DFT results

r2SCAN+rVV10 run on BiLaS3 (space group P2_1/m) finished: unit cell volume (10 atoms) = 259.7 Å³